First-principles data

1. Pt8Hg (P-3m1, trigonal): r2SCAN meta-GGA magnetic moment 0.00 μB per formula unit
2. ScIrGe2 (Pnma, orthorhombic): r2SCAN meta-GGA net moment per formula unit 0.00 μB
3. SrFeO2 (P4/mmm): DFT (PBEsol) (remark: other calculations of this phase find no net moment) magnetic moment 2.98 μB per formula unit
4. Li2Sc2Ti3RuO12 (P1, triclinic): DFT (PBEsol) (remark: another spin order may be lower) net moment m per formula unit 2.0 Bohr magnetons